With HSE06, we obtain for germanium diffusing interstitially in hexagonal boron nitride in P63/mmc, no. 194 (net charge 0, unpaired electrons: 2) a migration barrier (within the (0 0 1) plane) of 0.03 eV.
Calculations on carbon diffusing interstitially in hexagonal lanthanum oxide (net charge +4) with RPA+ on HSE06's orbitals (remark: The lowest form's or the saddle's largest moves, in the smaller cell and then in HSE06, add up to over 0.8 Å, so HSE06's value is less sure; In earlier runs, with structures that HSE06 relaxed itself, its barrier was 1.57 eV, so r2SCAN's may not suit this or the later methods; this method missed its lab check) yield a migration barrier (within the (0 0 1) plane) of 1.49 eV.
Calculations on tin diffusing interstitially in diamond-cubic silicon (net charge 0) with CCSD(T) embedded in RPA+ (remark: In r2SCAN a form with the displaced host atom further from the guest, or the host further rearranged, lies up to 0.1 eV below the lowest compact form) yield a migration barrier (in all three dimensions) of 0.60 eV.
Calculations on N migration by the vacancy mechanism in Ga2O3 in C2/m (β-phase, on O's site, paired with a vacancy of O, charge +1) with HSE06 yield a migration barrier (along [0 1 0]) of 2.40 eV and a top of the highest hop in which the guest moves of 2.40 eV.
Calculations on F migration by the interstitial mechanism in Au in Fm-3m (fcc) with r²SCAN yield a migration barrier (in all three dimensions) of 0.38 eV.
With RPA+ on r²SCAN's orbitals, we obtain for H migration by the interstitial mechanism in ZnTe (zinc-blende, charge -1) (remark: this method missed its lab check) a migration barrier (in all three dimensions) of 1.01 eV.
With r²SCAN, we obtain for lithium diffusing interstitially in ordered zinc-blende Si0.5Ge0.5 in F-43m, no. 216 (singly positive) a migration barrier (in all three dimensions) of 0.58 eV.
With r²SCAN, we obtain for tantalum diffusing interstitially in orthorhombic yttrium fluoride in Pnma, no. 62 (doubly positive, unpaired electrons: 1) a migration barrier (along [0 1 0]) of 1.49 eV and a upper bound on the migration barrier (in all three dimensions) of 1.79 eV.
Calculations on migration of the Li_Zn–v_Zn pair in zinc-blende ZnS (triply negative) with r²SCAN (remark: The guest and the vacancy have formal charges of one sign, so they may repel, and be kept together only by the definition; this method missed its lab check) yield a migration barrier (in all three dimensions) of 1.20 eV.
With HSE06 on a learned potential's paths, we obtain for v_Zn migration in ecandrewsite (zinc metatitanate) (ion charge: 2, path: the easiest) a migration barrier of 0.69 eV.
With r²SCAN, we obtain for migration of the Zn_Y–v_Y pair in bixbyite yttrium oxide (net charge -4) (remark: The guest and the vacancy have formal charges of one sign, so they may repel, and be kept together only by the definition; this method missed its lab check) a migration barrier (in all three dimensions) of 2.35 eV.
With RPA+ on r²SCAN's orbitals, we obtain for boron diffusing interstitially in zinc-blende cadmium telluride (triply positive) (remark: this method missed its lab check) a migration barrier (in all three dimensions) of 1.06 eV.
Calculations on germanium diffusing interstitially in monoclinic zirconia (net charge +4) with RPA+ on HSE06's orbitals (remark: this method missed its lab check) yield a migration barrier (within the (1 0 0) plane) of 2.75 eV.
With HSE06, we obtain for nitrogen diffusing interstitially in tetragonal strontium titanate in I4/mcm, no. 140 (triply positive) a migration barrier (within the (0 0 1) plane) of 0.56 eV.
With RPA+ on r²SCAN's orbitals, we obtain for Zn migration by the interstitial mechanism in Si3N4 (β-phase, charge 0) (remark: In this method r2SCAN's two structures are level within 0.03 eV, so they probably aren't its own minimum and saddle, and its own barrier may be higher; this method missed its lab check) a migration barrier (along [0 0 1]) of 0.01 eV.
With r²SCAN, we obtain for copper diffusing interstitially in rhombohedral lanthanum aluminate in R-3c, no. 167 (doubly positive, unpaired electrons: 1) a migration barrier (in all three dimensions) of 2.04 eV.